Compound	Space group	System	Theory	Remark	Result	experimental value
O₄Sc₂Sn	Pnma	-	B3LYP	without LO-TO splitting	maximum zone-center phonon frequency (no LO-TO splitting) 646 cm^-1	-
SeTe₃Zn₄	P4̄3m	(331) slab	r²SCAN+rVV10	-	surface energy per unit area 0.57 J/m²	-
Cu₂MgSe₄Si	I4̄2m	T/K = 300	r2SCAN	-	cubic anharmonicity of the forces at classical thermal amplitudes as a percentage of the harmonic term 21; percent of heat-carrying phonon scattering due to four-phonon processes 16; coherence contribution to lattice thermal conductivity in percent 2	-
Ge₂MgO₆Zn	C2/c	-	r2SCAN	-	inverse volume compressibility 96.3 GPa	-
F₈Hg₂KRh	P2/m	-	r2SCAN	-	zz component of the K electric-field-gradient tensor in its principal axis system 1.91 ×10²¹ V/m²; EFG asymmetry (K) 0.73; K quadrupolar coupling magnitude 2.78 MHz; highest NQR transition frequency for K 1.51 MHz; zz component of the Rh electric-field-gradient tensor in its principal axis system 6.69 ×10²¹ V/m²; EFG asymmetry (Rh) 0.97	-
AsF₂O₆PSe	P3	-	BEEF-vdW	-	enthalpy of mixing ΔH_mix from the P3̄ end members SeP₂O₆F₂ and SeAs₂O₆F₂ 2.374 meV atom⁻¹	-
o'-O₅P₂	-	-	r²SCAN+rVV10	-	electron occupation of the 3p subshell per phosphorus atom 1.1; DOS-weighted average of E − E_VBM over occupied P 3p states -6.17 eV; electron occupation of the 2p subshell per oxygen atom 4.9; DOS-weighted average of E − E_VBM over occupied O 2p states -3.14 eV	-
GaRu₄Y₄	C2/m	-	PBEsol	-	V/N 20.6 A^3/atom	-
Sc₂Se	P3̄m1	-	r2SCAN	-	Sc–Se nearest-neighbor distance 2.71 angstrom	-
MgTe	I4/m	-	r2SCAN	-	r²SCAN bandgap excluding SOC 3.13 eV	MgTe (phase not stated): band gap 3.49 eV
Al7BN8	Cm	Be on B's site	HSE06	further charges may be stable	emission FWHM at room temperature for electron capture in charge state 0 0.71 eV	-
Ba₂N₃V	Cmce	missing vanadium atom	r²SCAN with HSE06 band edges	further charges may be stable	number of unpaired electrons in the +3 charge state 0.00; number of unpaired electrons in the +1 charge state 0.00; number of unpaired electrons in the -2 charge state 1	-
Sr2NpN3	Cmc21	-	r2SCAN	-	net magnetization 0.00 μ_B/atom	-
Ag₂CdSiTe₄	I4̄2m	negative charge carriers (e⁻)	HSE06+SOC	-	peak relaxation-time-normalized power factor at room temperature with S at least 100 μV K⁻¹ in absolute value 1.3 ×10¹⁰ W/(m K² s); peak relaxation-time-normalized power factor at 600 K with S at least 100 μV K⁻¹ in absolute value 13 ×10¹⁰ W/(m K² s)	-
Br₃I₅Rb₈	R3̄m	-	r²SCAN+rVV10	-	theoretical energy band gap 4.35 eV	-
Ga₂NiRuSr	I4̄m2	-	r2SCAN	-	density of states at the Fermi level 0.29 per eV per atom	-
InNaSTe	Cc	-	r²SCAN+rVV10	-	In–S nearest-neighbor distance 2.46 angstrom; Na–S nearest-neighbor distance 2.78 angstrom; In–Te nearest-neighbor distance 2.79 angstrom	-
AlBiNi₂Ti₂	I4̄2d	hole trapped by its own lattice distortion	r2SCAN	no self-trapped carrier was found	energy gain of the trapped state over the delocalized state 0.00 eV	-
N₈Na₄Pa₃Ta	R3̄m	-	HSE06	-	theoretical band gap in the presence of spin-orbit coupling 2.34 eV	-
CaNiO₄Pd	Imma	-	r²SCAN+U	elastically unstable	stiffness coefficient c11 182 GPa; stiffness coefficient c12 74.6 GPa; stiffness coefficient c13 146 GPa; stiffness coefficient c22 231 GPa; stiffness coefficient c23 135 GPa; stiffness coefficient c33 190 GPa	-
2H-CuO₂Y	P6₃/mmc	-	PBEsol	-	V/N 15.0 A^3/atom	-
BiNbO₄	I4₁/a	-	r²SCAN+rVV10	-	E_f -2.34 eV atom⁻¹	-
Co₂Ni₂Pd	R3̄m	-	TM	-	net magnetization 1.00 μ_B/atom	-
F₄Tl₂Zn	I4/mmm	(100) slab, 8.2 Å thin film	HSE06	-	theoretical energy band gap 5.15 eV	-